Compound, Symmetry, System, Method, Remark, Result, measured
Be2Cl6Te7, Pnnm, "O(Cl) center, site multiplicity 8, Wyckoff letter h, frac. coords 0.14 0.15 0.15", HSE06, -, transition level above valence band (+1/0) 0.31 eV; transition level below conduction band (+1/0) 1.49 eV; transition level above valence band (0/-1) 0.53 eV; transition level below conduction band (0/-1) 1.27 eV, -
4H-silicon carbide, -, P(C)–F(C) pair, HSE06, -, transition level above valence band (+2/+1) 2.36 eV; transition level below conduction band (+2/+1) 0.78 eV; transition level above valence band (+1/0) 2.55 eV; transition level below conduction band (+1/0) 0.59 eV, -
wurtz-stannite CdLi2S4Sn, -, Sn(Li) center, HSE06, further charges may be stable, transition level above valence band (+3/+1) 1.06 eV; transition level below conduction band (+3/+1) 2.01 eV; transition level above valence band (+1/-1) 2.70 eV; transition level below conduction band (+1/-1) 0.36 eV, -
Al2MgN4Si, I-42m, Al(Si) center, DD-RSH-CAM, -, transition level above valence band (0/-1) 1.54 eV; transition level below conduction band (0/-1) 3.96 eV, -
ordered AgGa0.5Al0.5Se2, I-4, V(Al) center, HSE06, -, transition level above valence band (+1/0) 0.55 eV; transition level below conduction band (+1/0) 1.33 eV; transition level above valence band (-2/-3) 1.35 eV; transition level below conduction band (-2/-3) 0.53 eV, -
BCaN3Sr2, P4/mmm, Li(Sr) center, r²SCAN with HSE06 band edges, further charges may be stable, transition level above valence band (0/-1) 0.26 eV; transition level below conduction band (0/-1) 1.44 eV, -
AuAlTe2, Ibam, Al vacancy, r²SCAN+rVV10 with HSE06 band edges, -, transition level above valence band (+1/0) 0.20 eV; transition level below conduction band (+1/0) 1.21 eV; transition level above valence band (0/-1) 0.47 eV; transition level below conduction band (0/-1) 0.93 eV; transition level above valence band (-1/-2) 1.18 eV; transition level below conduction band (-1/-2) 0.23 eV, -
tetragonal lanthanum niobate, -, Zr(La) center, HSE06, further charges may be stable, transition level above valence band (+1/0) 4.73 eV; transition level below conduction band (+1/0) 1.05 eV, -
KBiS2, R-3m, interstitial H, HSE06, -, transition level above valence band (+1/-1) 1.99 eV; transition level below conduction band (+1/-1) 0.14 eV, -
Ba3Si4P6, P21/m, "P vacancy, site 4f at 0.29 0.0 0.18", r²SCAN with HSE06 band edges, -, transition level above valence band (+1/0) 1.07 eV; transition level below conduction band (+1/0) 0.01 eV, -
orthorhombic calcium titanium oxide, -, Li(Ca) center, HSE06, "By its imaginary polar vibration the perfect crystal would distort at 0 K, and these numbers are for the undistorted form", transition level above valence band (+2/+1) 0.84 eV; transition level below conduction band (+2/+1) 3.09 eV; transition level above valence band (+1/-1) 0.95 eV; transition level below conduction band (+1/-1) 2.98 eV, -
cubic indium(III) oxide, -, Cu(i) center, r²SCAN with HSE06 band edges, -, transition level above valence band (+3/+2) 0.29 eV; transition level below conduction band (+3/+2) 2.31 eV; transition level above valence band (+2/+1) 1.52 eV; transition level below conduction band (+2/+1) 1.07 eV; transition level below conduction band (+1/0) 0.03 eV, -
Bi2Se2S, Pnma, N on S's site, r²SCAN+rVV10 with HSE06 band edges, -, transition level above valence band (+3/+2) 0.40 eV; transition level below conduction band (+3/+2) 1.14 eV; transition level above valence band (+2/+1) 0.54 eV; transition level below conduction band (+2/+1) 1.00 eV; transition level above valence band (+1/-1) 0.56 eV; transition level below conduction band (+1/-1) 0.98 eV, -
Cu2ZnSiS4, Pc, Al on Si's site, r²SCAN with HSE06 band edges, -, transition level above valence band (0/-1) 0.17 eV; transition level below conduction band (0/-1) 2.88 eV, -
antifluorite potassium telluride, -, Ba(K) center, HSE06, -, transition level above valence band (+1/0) 2.85 eV; transition level below conduction band (+1/0) 0.14 eV, -
β-Ga2O3, C2/m, "Ir on Ga's site, site 4i at 0.34 0 0.19", HSE06, -, transition level above valence band (+2/+1) 0.92 eV; transition level below conduction band (+2/+1) 3.29 eV; transition level above valence band (+1/0) 2.22 eV; transition level below conduction band (+1/0) 1.99 eV, "Ga2O3 (C2/m): defect level below the conduction band 2.25 eV (single crystal, for Ir, deep donor, Ir3+/Ir4+, Ga(II) site, optical threshold, photoinduced IR absorption)"
gamma-indium monoselenide, R3m, "N(Se) center, 3a (0, 0, 0.28)", HSE06, -, transition level above valence band (0/-1) 0.33 eV; transition level below conduction band (0/-1) 0.82 eV, -
Ca2Li4MgN6Si2, C2/m, "V(N) center, Wyckoff position 8j (0.18, 0.14, 0.25)", r²SCAN with HSE06 band edges, further charges may be stable, transition level above valence band (+3/+2) 0.45 eV; transition level below conduction band (+3/+2) 4.14 eV; transition level above valence band (+2/+1) 1.00 eV; transition level below conduction band (+2/+1) 3.59 eV; transition level above valence band (+1/0) 3.62 eV; transition level below conduction band (+1/0) 0.97 eV, -
SrSnO3 (strontium stannate), Cmcm, Li(Sr) center, DD-RSH-CAM, further charges may be stable, transition level above valence band (0/-1) 2.00 eV; transition level below conduction band (0/-1) 3.47 eV, -
GaAlN2, Pmc21, interstitial H, DD-RSH-CAM, -, transition level above valence band (+1/-1) 3.60 eV; transition level below conduction band (+1/-1) 1.43 eV, -
Zn3Se2S, Cc, "Se vacancy, site 4a at 0.38 0.25 0.63", DD-RSH-CAM, further charges may be stable, transition level above valence band (+2/0) 1.81 eV; transition level below conduction band (+2/0) 1.50 eV, -
cubic silicon nitride, -, O(N) center, HSE06, -, transition level above valence band (+1/-1) 4.36 eV; transition level below conduction band (+1/-1) 0.40 eV, -
O4Y2Zn, C2/m, Y(Zn) center, DD-RSH-CAM, -, transition level above valence band (+1/-1) 4.48 eV; transition level below conduction band (+1/-1) 1.55 eV; transition level above valence band (-1/-3) 4.93 eV; transition level below conduction band (-1/-3) 1.10 eV, -
orthorhombic indium vanadate, -, vanadium interstitial, r²SCAN with HSE06 band edges, -, transition level above valence band (+5/+4) 0.93 eV; transition level below conduction band (+5/+4) 3.78 eV; transition level above valence band (+4/+2) 2.12 eV; transition level below conduction band (+4/+2) 2.59 eV; transition level above valence band (+2/+1) 2.56 eV; transition level below conduction band (+2/+1) 2.15 eV, -
O8Sr6Zr, Fm-3m, "Cl(O) center, 24e site (0.21, 0, 0)", r²SCAN with HSE06 band edges, further charges may be stable, transition level above valence band (+1/0) 4.79 eV; transition level below conduction band (+1/0) 0.51 eV, -
CuLuS3Sr, Cmcm, Lu(Sr) center, HSE06, -, transition level above valence band (+1/0) 2.23 eV; transition level below conduction band (+1/0) 0.04 eV, -
zircon (ZrSiO4), -, P(Si) center, PBE0, some electrons of P_Si(-3) may be the host's own, transition level above valence band (-1/-3) 6.62 eV, -
AsBaLi, P-6m2, Eu(Li) center, HSE06, further charges may be stable, transition level above valence band (+1/0) 0.81 eV; transition level below conduction band (+1/0) 0.42 eV, -
SiS2, P21/c, Si vacancy, HSE06, -, transition level above valence band (+2/0) 0.80 eV; transition level below conduction band (+2/0) 3.29 eV; transition level above valence band (0/-2) 2.72 eV; transition level below conduction band (0/-2) 1.36 eV, -
InScTe3, Cmc21, V(Sc) center, HSE06, further charges may be stable, transition level above valence band (-2/-3) 0.56 eV; transition level below conduction band (-2/-3) 0.60 eV, -
orthorhombic barium metasilicate, -, "N(O) center, 4a (0.18, 0.28, 0.54)", HSE06, -, transition level above valence band (+1/0) 0.98 eV; transition level below conduction band (+1/0) 5.41 eV; transition level above valence band (0/-1) 2.25 eV; transition level below conduction band (0/-1) 4.14 eV, -
Cd2TeSe, P-4m2, F on Te's site, HSE06, -, transition level above valence band (+1/0) 1.34 eV; transition level below conduction band (+1/0) 0.01 eV, -